Calculated properties

compound  symmetry  theory  formation energy relative to the convex hull [meV atom⁻¹]  cohesion energy [eV per atom]  density of states at the Fermi level [per eV per atom]  Sommerfeld parameter γ from the bare DOS at E_F [mJ/(mol K²)]  density [g/cm³]
tetragonal Ti4InGe7  #119  DFT-r2SCAN  78  4.39  0.26  7.2  6.80